{"compound": "Sr2CuAu3Sb4", "space_group": "P-4m2", "method": "r²SCAN+rVV10", "unsigned quadrupole coupling constant (QCC) of Cu [MHz]": 5.91, "max. NQR freq. (Cu) [MHz]": 2.96}